CrVO4-type InPO4 [Cmcm]; r2SCAN meta-GGA; dimensionless Fröhlich coupling strength for electrons 2.08; polaron binding energy for electrons 128 meV; electron polaron mass 0.57 m0; Fröhlich electron-phonon coupling parameter for holes 4.21; E<sub>b</sub> (hole polaron) 268 meV; polaron effective mass m<sub>p</sub>* (holes) 5.0 m0